First-principles data

Task: estimate the DFT-r2SCAN result for tetragonal Ta2Ru3Hg2 (#139).
Answer: total spin moment 0.00 μB/formula unit

Q: What does DFT-PBEsol give for Nb2C (P-3m1)?
A: The total spin moment is 0.00 μB/formula unit.

Q: What does DFT-r2SCAN give for tetragonal Ni4BeB (#125)?
A: The total spin moment is 0.00 μB/formula unit.

Q: What does DFT-r2SCAN give for tetragonal TaSiSb (#129)?
A: The total spin moment is 0.00 μB/formula unit.

Q: What does DFT-r2SCAN give for monoclinic Mn3Pt7 (#12) (remark: other calculations of this phase find no net moment)?
A: The total spin moment is 13.55 μB/formula unit.

Q: What does r2SCAN+rVV10 give for trigonal SnGe2O5 (#147)?
A: The total spin moment is 0.00 μB/formula unit.

Q: What does DFT-HSE06 give for monoclinic NiTa2S2O4 (#8) (remark: another spin order may be lower)?
A: The total spin moment is 2.00 μB/formula unit.

Task: estimate the rVV10 result for Cu3AgBr4Cl4 (C2/m) (remark: another spin order may be lower).
Answer: total spin moment 1.81 μB/formula unit

Task: estimate the r2SCAN+rVV10 result for trigonal ScTi2N2 (#164).
Answer: total spin moment 0.00 μB/formula unit

Task: estimate the DFT-r2SCAN result for rhombohedral Pr2InGaO6 (#148) (remark: 4f moments left out).
Answer: total spin moment 0.00 μB/formula unit

Task: estimate the r2SCAN+rVV10 result for SrTaCu2As3 (C2).
Answer: total spin moment 0.00 μB/formula unit

Task: estimate the DFT-r2SCAN result for HP-Bi2O3.
Answer: total spin moment 0.00 μB/formula unit

Task: estimate the r2SCANh result for L21 Ni2HfGa.
Answer: total spin moment 0.49 μB/formula unit

Task: estimate the MS1 result for trigonal Li2Mn2TiSe6 (#162) (remark: another spin order may be lower).
Answer: total spin moment 8.00 μB/formula unit

Q: What does r2SCAN0 give for rhombohedral Mg15TiSi8O32 (#166) (remark: the magnetic order is undecided)?
A: The total spin moment is 2.00 μB/formula unit.

Q: What does DFT-PBE give for HfTiV2O8 (P2) (remark: another spin order may be lower)?
A: The total spin moment is 2.00 μB/formula unit.

Q: What does DFT-PBE give for rhombohedral CrMoF6 (#148)?
A: The total spin moment is 0.00 μB/formula unit.

Q: What does DFT-r2SCAN give for monoclinic Hf2ZrO (#9)?
A: The total spin moment is 0.00 μB/formula unit.

Task: estimate the DFT-r2SCAN result for CsCd4As2I3 (P-4m2).
Answer: total spin moment 0.00 μB/formula unit

Q: What does DFT-r2SCAN give for orthorhombic SrSc2IrO6 (#26)?
A: The total spin moment is 0.01 μB/formula unit.

Task: estimate the DFT-PBEsol result for L12 ScPt3 (#221).
Answer: total spin moment 0.00 μB/formula unit

Task: estimate the DFT-HSE06 result for tetragonal Fe5Li (#123) (remark: another spin order may be lower).
Answer: total spin moment 14.78 μB/formula unit

Q: What does DFT-HSE06 give for trigonal Ba2MnSnO6 (#164) (remark: another spin order may be lower)?
A: The total spin moment is 3.0 μB/formula unit.

Task: estimate the DFT-HSE06 result for orthorhombic LiSrAs (#62).
Answer: total spin moment 0.00 μB/formula unit

Task: estimate the DFT-PBE result for GdB2C2 (P4/mbm).
Answer: total spin moment 0.00 μB/formula unit

Q: What does r2SCAN+rVV10 give for BiScS2 (R-3m)?
A: The total spin moment is 0.00 μB/formula unit.

Task: estimate the r2SCAN+rVV10 result for orthorhombic CsSbO2 (#28).
Answer: total spin moment 0.00 μB/formula unit

Task: estimate the MS1 result for orthorhombic Ag4Co (#72) (remark: another spin order may be lower).
Answer: total spin moment 1.95 μB/formula unit

Task: estimate the DFT-r2SCAN result for monoclinic AgZnAl (#11).
Answer: total spin moment 0.00 μB/formula unit

Q: What does DFT-r2SCAN give for Rh3Pb2S2 (R-3m)?
A: The total spin moment is 0.00 μB/formula unit.

Q: What does DFT-r2SCAN give for monoclinic Lu6N5 (#12)?
A: The total spin moment is 0.00 μB/formula unit.

Task: estimate the r2SCAN+U result for monoclinic NaNi2O4 (#11) (remark: the magnetic order is undecided).
Answer: total spin moment 1.00 μB/formula unit